DFT results

crystal	space group	case	method	total energy with respect to the NaCl-type structure [meV atom⁻¹]
SrO	P6₃/mmc, No. 194	initial structure: wurtzite	rigid-ion Morse (force field)	152.3